DFT results

Task: estimate the HSE result for a LaTiGe(100) slab (P4/nmm) (film thickness 4.1 Å).
Answer: net spin moment 0.4 μ_B/atom

Q: What does r²SCAN give for YCoAl2 (Cmmm)?
A: The net spin moment is 0.0 μ_B/atom.